GGA-PBEsol predicts that tetragonal Ga$_{5}$Rh$_{4}$Ru (P4/mmm) has a lowest optical phonon at the zone centre (negative if imaginary) of 54.69 cm⁻¹.
HSE predicts that Zr2RuIn (P4/mmm) (on the lattice of Zr2FeIn) (remark: doubtful: it relaxed to a cell whose proportions differ from the given one's by over 8%) has a lowest optical phonon at the zone centre (negative if imaginary) of 96.90 cm⁻¹.